DFT results

DFT (r2SCAN) gives Ca5Nb4O15 (space group P-3c1, #165) a shear modulus μ of 77 GPa and a tensile modulus of 198 GPa.
optB86b-vdW+U gives ordered Mg0.5Zn0.5S0.5Se0.5 (space group R3m, #160) ((10-10) in-plane biaxial strain of -1.6%) an average volume per atom of 22 Å³ per atom.
DFT-PBEsol predicts that the (110) surface of L10 CoNi (space group P4/mmm) (6.9 Å film) has a specific surface energy of 2.8 J/m^2.
DFT (r2SCAN) predicts that AgAl4Au3Ca2 (space group P-4m2, #115) has an average volume per atom of 20 Å³ per atom.
r2SCAN+rVV10 shifted to the HSE06 gap gives Rb4Y3UTe8 (space group R-3m) a calculated absorption onset energy minus bandgap of 0.02 eV, a threshold energy for direct absorption of 10 per micrometer of 3.51 eV, a coefficient of direct absorption for 589 nm light of 2.3 per μm and an ideal solar cell efficiency for a 0.5 μm thick absorber with direct absorption only of 28.2 %.
MACE-MPA-0 (machine-learned potential) gives VFe2ZnN (space group P4/mmm) (remark: not the ground state) a K0 of 183 GPa.
DD-RSH-CAM predicts that an O-site vacancy in Hf2N2O (space group P1, #1) (position 1a, x/a = 0.52, y/b = 0.99, z/c = 0.7) (remark: further charges may be stable) has a charge-state transition level (2+/+) referenced to the VBM of 2.06 eV, a charge-state transition level (2+/+) under the CBM of 1.49 eV, a charge-state transition level (+/0) referenced to the VBM of 2.46 eV and a charge-state transition level (+/0) under the CBM of 1.10 eV.
DFT (r2SCAN) predicts that La3Y3Al22 (space group Cm) has a ρλ product along the least favorable axis of 28.6 ×10⁻¹⁶ Ω m².
DFT (r2SCAN) gives K2O14Se2U3 (space group P-1, #2) a 3p-projected electron count per K site in the occupied bands of 6.0, a barycentre of the filled part of the K 3p band referenced to the valence band edge Ev of -11.36 eV, a 6d-projected electron count per U site in the occupied bands of 1.7, a barycentre of the filled part of the U 6d band referenced to the valence band edge Ev of -3.37 eV, a 5f-projected electron count per U site in the occupied bands of 2.6 and a barycentre of the filled part of the U 5f band referenced to the valence band edge Ev of -1.89 eV.
DFT (r2SCAN) predicts that CdInTi10 (space group C2/m, #12) (-3% [100] uniaxial strain) has a minimum optical phonon frequency ω_min at the Γ point (imaginary modes negative) of 79.82 1/cm.
PET-OMat-S+D3(BJ) (machine-learned potential) predicts that ordered Sc0.5Ga0.5N (space group R-3m, #166) (+1% [0001] uniaxial strain) has a mean κ_lat (T = 300 K) of 9.811 W/m·K, an in-plane (⊥ c) lattice thermal conductivity at 300 K of 10.50 W/m·K, a lattice thermal conductivity κL along c at 300 K of 8.428 W/m·K and a mean phonon thermal conductivity κph at 300 K, excluding phonon-isotope scattering of 9.856 W/m·K.
r2SCAN+D3(BJ) gives AlBr2I (space group P-1, #2) a minimum optical phonon frequency ω_min at the Γ point (imaginary modes negative) of 24.20 1/cm.